Within DFT (LDA), face-centered cubic gold is found to have a cell volume V (4 atoms) of 66.28 Å³.

Within r2SCAN-L, niobium digermanide in P6₂22 is found to have a unit cell volume of 146.5 Å³, a number of formula units Z of 3 and a volume per atom of 16.28 Å³.

Within DFT-PBEsol, Sr₂IrNiGa₄ in Pm is found to have a volume of the unit cell (8 atoms) of 162.6 Å³ and a volume per atom of 20.32 Å³.

Ac₅Mg₂AlSi₂N₁₀ in P2₁/m was studied in r2SCAN+rVV10, where its volume of the unit cell (Z = 2) equals 588.0 Å³.

NaCo₂O₄ in Fd3̄m was studied in DFT (r2SCAN), where its cell volume V (Z = 8) equals 558.9 Å³ and its volume per atom equals 9.980 Å³.

Within DFT (r2SCAN), Sc6MgN2 in P-3m1 is found to have a unit cell volume (Z = 2) of 334.6 Å³.

CrCo3 in P63/mmc was studied in MACE-MPA-0 (machine-learned potential), where its conventional cell volume equals 85.64 Å³ and its number of formula units Z equals 2.

Within DFT (r2SCAN), TiNbCr₄ in F4̄3m is found to have a unit cell volume (Z = 4) of 324.0 Å³ and a volume per atom of 13.50 Å³.

Within DFT (r2SCAN), CuScO in R3 is found to have a cell volume (hexagonal axes, Z = 72) of 2827 Å³.

RbHg₂ScTe₄ in I222 was studied in rev-vdW-DF2, where its unit-cell volume (Z = 2) equals 606.9 Å³ and its volume per atom equals 37.93 Å³.

Within rev-vdW-DF2, Sb2SiWO8 in Pm is found to have a unit cell volume (Z = 1) of 187.0 Å³.

Within DFT-PBEsol, lanthanum cobaltate in Imma is found to have a volume of the conventional unit cell of 217.6 Å³ and a number of atoms in the cell of 20.

Within DFT (r2SCAN), Nb₆Zn₆N in Fd3̄m is found to have a unit cell volume of 1517 Å³ and a number of atoms in the cell of 104.

Within DFT-PBE, 4H-copper in P6₃/mmc is found to have a unit cell volume of 48.06 Å³ and a number of atoms in the cell of 4.

Na₂LiMnH₆ in P3̄m1 was studied in r2SCAN+rVV10, where its cell volume (Z = 1) equals 110.9 Å³ and its volume per atom equals 11.09 Å³.

Within hybrid DFT (HSE06), NbPdGe in P6̄2m is found to have a cell volume V (Z = 3) of 141.4 Å³.

Within r2SCAN+rVV10, WMoS₄ in Pmma is found to have a unit cell volume of 217.2 Å³, a number of formula units Z of 2 and a volume per atom of 18.10 Å³.

Pt₂Cu₃ in C2/m was studied in MACE-MPA-0 (machine-learned potential), where its volume of the unit cell equals 135.6 Å³ and its number of formula units Z equals 2.

Within MS1, AlB3N4 in Amm2 is found to have a volume of the conventional unit cell (16 atoms) of 117.2 Å³.

IrNi₇Ge₂Si₆ in Pm was studied in DFT-PBE, where its unit-cell volume (Z = 1) equals 206.7 Å³.

kotulskite (PdTe) in P63/mmc was studied in PET-OMat-S (machine-learned potential), where its cell volume (4 atoms) equals 88.17 Å³.

Within WC, RbAu₃Te₂ in P3̄m1 (remark: doubtful: it relaxed to a cell whose proportions differ from the given one's by over 8%) is found to have a conventional cell volume of 180.2 Å³ and a number of formula units Z of 1.

Within r2SCAN+rVV10, lithium trivanadate in P2₁/m is found to have a unit cell volume (Z = 2) of 263.5 Å³ and a volume per atom of 10.98 Å³.

Li₅In₄ in P3̄m1 was studied in PET-OMAD-S (machine-learned potential), where its unit cell volume equals 169.5 Å³ and its number of atoms in the cell equals 9.